r²SCAN predicts that Hf3Rh2Cu in P4/mmm has a mean atoms-in-molecules (AIM) basin volume for Hf of 13.9 Å3, a mean atoms-in-molecules (AIM) basin volume for Rh of 21.4 Å3 and a mean atoms-in-molecules (AIM) basin volume for Cu of 17.8 Å3.

r2SCAN+rVV10 predicts that PbBi6PtI12 in R-3 has a mean atoms-in-molecules (AIM) basin volume for Pb of 26.6 Å3, a mean atoms-in-molecules (AIM) basin volume for Bi of 26.6 Å3, a mean atoms-in-molecules (AIM) basin volume for Pt of 25.6 Å3 and a mean atoms-in-molecules (AIM) basin volume for I of 49.0 Å3.